Simulation summary

Mn4GeSe8 in R-3m | r²SCAN | C11 93.8 GPa | C12 24.9 GPa | C13 19.3 GPa | C33 50.3 GPa | C44 24.0 GPa | C14 -3.6 GPa
NaCdAs in Pnma | r²SCAN | C11 70.3 GPa | C12 17.3 GPa | C13 27.8 GPa | C22 85.8 GPa | C23 37.2 GPa | C33 87.6 GPa
Gd2OS2 in P21/c | r²SCAN | C46 -1.3 GPa
Cs2Ga2O(BO3)2 in P21/c | r²SCAN | C44 23.3 GPa | C55 15.9 GPa | C66 21.1 GPa | C15 4.1 GPa | C25 -3.2 GPa | C35 5.2 GPa
YMgRh2Ge2 in P-3m1 | r²SCAN | C11 229 GPa | C12 94.4 GPa | C13 62.8 GPa | C33 168 GPa | C44 57.2 GPa | C14 28.1 GPa
La2MoO5 in I4/m | r2SCAN+U | C16 -21.1 GPa
Sr3Rh4Zn2 in C2/m | r²SCAN | C46 6.5 GPa
ordered Ta0.5Nb0.5P in Imm2 | r²SCAN | C44 117 GPa | C55 118 GPa | C66 194 GPa
Ba6S5 in C2/m | r2SCAN+rVV10 | C44 28.3 GPa | C55 28.5 GPa | C66 21.4 GPa | C15 -9.3 GPa | C25 9.5 GPa | C35 0.2 GPa
LaSc4Zn5 in P4/mmm | r²SCAN | C11 99.9 GPa | C12 53.7 GPa | C13 61.4 GPa | C33 108 GPa | C44 57.3 GPa | C66 69.3 GPa
monoclinic caesium hydrogen sulphate | r²SCAN | C11 39.4 GPa | C12 12.3 GPa | C13 11.1 GPa | C22 32.4 GPa | C23 14.6 GPa | C33 23.8 GPa
C5H10N3O4P in P-1 | r2SCAN+rVV10 | C45 1.6 GPa | C46 0.9 GPa | C56 2.8 GPa
CaYIr in C2/m | r²SCAN | C11 40.4 GPa | C12 39.5 GPa | C13 30.3 GPa | C22 90.1 GPa | C23 48.7 GPa | C33 120 GPa
Sc3Ni2Al4 in P-6 | r²SCAN | C11 186 GPa | C12 47.8 GPa | C13 91.6 GPa | C33 123 GPa | C44 99.8 GPa
ErSnGe in Cmcm | r²SCAN | C44 44.2 GPa | C55 76.6 GPa | C66 50.2 GPa
Ca2Au3Zn4In in P-4m2 | r²SCAN | C11 79.0 GPa | C12 69.2 GPa | C13 70.4 GPa | C33 114 GPa | C44 22.6 GPa | C66 22.8 GPa
Sr8P5Se in I-4 | r2SCAN+rVV10 | C16 -0.4 GPa
Y8Ag2In in C2/m | r²SCAN | C44 37.1 GPa | C55 13.7 GPa | C66 31.6 GPa | C15 -2.8 GPa | C25 -3.5 GPa | C35 1.8 GPa
Ba4HfS6 in R-3c | r2SCAN+rVV10 | C11 81.3 GPa | C12 31.9 GPa | C13 29.1 GPa | C33 113 GPa | C44 33.0 GPa | C14 0.4 GPa
RbCoF4 in P-1 | r2SCAN+U | C11 57.7 GPa | C12 16.9 GPa | C13 25.0 GPa | C22 36.9 GPa | C23 21.0 GPa | C33 27.0 GPa
Sr7Re4O19 in C2/m | r²SCAN | C11 190 GPa | C12 68.9 GPa | C13 71.5 GPa | C22 212 GPa | C23 74.0 GPa | C33 220 GPa
Ti5Ta2Nb2 in P-1 | r²SCAN | C11 205 GPa | C12 119 GPa | C13 113 GPa | C22 179 GPa | C23 100 GPa | C33 182 GPa
C4H13Cl2N5O2 in C2/c | r2SCAN+rVV10 | C11 16.2 GPa | C12 7.3 GPa | C13 11.4 GPa | C22 45.1 GPa | C23 19.9 GPa | C33 41.0 GPa
La3IrPt in C2/m | r²SCAN | C44 19.9 GPa | C55 17.2 GPa | C66 19.2 GPa | C15 1.0 GPa | C25 1.5 GPa | C35 -6.4 GPa
In2SnSbTe4 in P2/m | r2SCAN+rVV10 | C44 36.5 GPa | C55 35.9 GPa | C66 23.9 GPa | C15 -16.7 GPa | C25 17.0 GPa | C35 -0.7 GPa
Sc6Ru5As in Immm | r²SCAN | C44 57.2 GPa | C55 82.4 GPa | C66 57.7 GPa
Sr2LaIrO6 in C2/m | r²SCAN | C44 55.4 GPa | C55 65.6 GPa | C66 12.5 GPa | C15 17.4 GPa | C25 -23.8 GPa | C35 -19.7 GPa
Sc2Ru2C3 in C2/m | r²SCAN | C44 99.4 GPa | C55 83.7 GPa | C66 117 GPa | C15 22.0 GPa | C25 -4.7 GPa | C35 58.7 GPa
åkermanite-type Ba2CoGe2O7 | r2SCAN+U | C11 126 GPa | C12 69.3 GPa | C13 57.5 GPa | C33 124 GPa | C44 33.9 GPa | C66 38.2 GPa
Li2PdP2O7 in Imma | r²SCAN | C44 27.5 GPa | C55 33.3 GPa | C66 13.7 GPa
ZnV2O4 in P1 | r2SCAN+U | C45 -1.3 GPa | C46 -2.4 GPa | C56 13.7 GPa
perovskite YGaO3 in Pnma | r²SCAN | C11 315 GPa | C12 152 GPa | C13 143 GPa | C22 298 GPa | C23 140 GPa | C33 322 GPa